[PET-OMat-S (machine-learned potential)] FeWSn2 (P21): unit cell volume (8 atoms) = 145.3 Å³, volume per atom = 18.17 Å³